Simulation summary

Calculations on La4RuIn12 [Im-3m] with r2SCAN meta-GGA yield a number of electrons in occupied 5d states per La atom of 2.4, an occupied La 5d band centre relative to EF of -2.05 eV, a number of electrons in occupied 4f states per La atom of 0.1, an occupied La 4f band centre relative to EF of -1.14 eV, a number of electrons in occupied 4d states per Ru atom of 7.6 and an occupied Ru 4d band centre relative to EF of -1.69 eV.
Calculations on substitutional sulfur on the selenium site (SSe) (6-fold site) in ScAgSe2 [R3m, rhombohedral] (1 in every 14 substituted) with r2SCAN meta-GGA yield a lattice parameter a of 3.904 Å, a unit cell dimension c of 21.36 Å, an average distance from the dopant site to its 6 nearest neighbors of 2.623 Å and a change in average atomic volume of -1.169 %.
Calculations on Rb2PbSn2Se4 [C2/m] with PET-OMat-S (machine-learned potential) yield a volume of 34.3 A^3/atom.
With HSE12s, we obtain for Hg2Zn2S3Te [Cm, monoclinic] a theoretical smallest direct gap of 1.062 eV and a median optical transition energy of 5.512 eV.
With r2SCAN+rVV10, we obtain for W3MoSe4S4 [P-6m2, hexagonal] (T = 300 K) a third-order force as a percentage of the second-order force for classical thermal displacements of 12, a percent 4-phonon contribution to τ⁻¹ of heat-carrying phonons of 3 and a percent of lattice heat conduction due to interband phonon tunneling of 0.00.
With r2SCAN+U+rVV10, we obtain for PbNi(BO3)2 [R-3, rhombohedral] a ΔHf of -1.93 eV per atom.
Calculations on Au on Ti's site in amorphous TiO2 with HSE06 hybrid DFT (remark: this method failed its lab check; a learned potential made the glass) yield a standard deviation of the (0/-1) charge transition level above the VBM across sites of 0.12 eV, a standard deviation of the (-1/-2) charge transition level above the VBM across sites of 0.28 eV, a standard deviation of the (-2/-3) charge transition level above the VBM across sites of 0.24 eV and a standard deviation of the (-1/-3) charge transition level above the VBM across sites of 0.17 eV.
Calculations on CsF4 [P21/c] with r2SCAN meta-GGA yield a mh* (5° from a) of 11 m₀, a mh* (∥ b) of 16 m₀ and a mh at 5° to the (001) plane normal of 35 m₀.
With r2SCAN meta-GGA, we obtain for Rb4AmO4 [C2/m, monoclinic] a magnetic moment per atom of 0.56 μB per atom.
With r2SCAN meta-GGA, we obtain for LaMn4As12 [Im-3, cubic] an occupied As 4s band centre relative to EF of -11.29 eV, a number of electrons in occupied 4p states per As atom of 3.5 and an occupied As 4p band centre relative to EF of -3.73 eV.
Calculations on MgZn3Pt2O8(201) [Cmm2, orthorhombic] with r2SCAN meta-GGA (remark: may be polar) yield a surface formation energy of 1.36 J/m².
Calculations on Ba2LaRuO6 [P-1] with r2SCAN meta-GGA (remark: not the ground state) yield a ΔHf of -2.65 eV per atom.
With r2SCAN meta-GGA, we obtain for Ca2NiPt3Al4 [P-4m2, tetragonal] an abs(CQ) for Ni of 5.83 MHz and a maximum nickel nuclear quadrupole resonance (NQR) frequency of 2.91 MHz.
Calculations on C12H12HgN6O8 [P-1, triclinic] with r2SCAN+rVV10 yield an average partial charge on mercury by Bader partitioning of 1.11 e, an average partial charge on carbon by Bader partitioning of 0.43 e, an average partial charge on oxygen by Bader partitioning of -0.73 e, an average partial charge on nitrogen by Bader partitioning of -0.58 e and an average partial charge on hydrogen by Bader partitioning of 0.25 e.
With HSE06 hybrid DFT, we obtain for NaSnO(AsO4) [C2/c, monoclinic] a theoretical band-gap energy of 4.17 eV.
Calculations on Cu2MnSnTeSe3 [Cm] with DFT (PBEsol) yield a magnetic moment per atom of 0.58 μB per atom.
With r2SCAN+rVV10, we obtain for Y6GeSi2Te3 [C2/m, monoclinic] a number of electrons in occupied 3p states per Si atom of 3.3, an occupied Si 3p band centre relative to EF of -1.30 eV, a number of electrons in occupied 5s states per Te atom of 1.7, an occupied Te 5s band centre relative to EF of -11.72 eV, a number of electrons in occupied 5p states per Te atom of 4.6 and an occupied Te 5p band centre relative to EF of -3.36 eV.
With r2SCAN meta-GGA, we obtain for SnSi3 [P-4m2, tetragonal] (uniaxial ε_[100] = +3%, ε⊥ = 0) a ⟨dNN⟩ of 2.458 Å, a distance from silicon to the closest atom in its first coordination shell of 2.408 Å and a longest Si bond length in the first coordination shell of 2.594 Å.
With DD-PBE0, we obtain for Cd3HgS4 [Amm2] a theoretical band-gap energy of 1.62 eV.
Calculations on Sr2Pd4Sb3As [P-4m2, tetragonal] with r2SCAN meta-GGA yield a ρλ along the worst axis of 53.4 ×10⁻¹⁶ Ω m².
With r2SCAN meta-GGA, we obtain for Cr3RhIr4 [I4/mmm, tetragonal] a g(EF) of 0.73 per eV per atom.
Calculations on Mg2SnSiN4 [I-42m, tetragonal] (external pressure of 1.5 GPa) with DFT (PBEsol) yield a volume of 12.0 A^3/atom.
Calculations on Mg2AgAl3 [R-3m, rhombohedral] with r2SCAN meta-GGA yield a ρλ along the worst axis of 15.3 ×10⁻¹⁶ Ω m².
With r2SCAN with spin–orbit coupling, we obtain for PtSnS [P2_13, cubic] a valence-band spin-splitting energy of 180 meV and a conduction-band spin splitting Δc of 38 meV.